Simulation summary

crystal; symmetry; functional; formation energy from the elements [eV/atom]
Ta₂Se₃; C2/m, monoclinic; DFT (r2SCAN); -0.86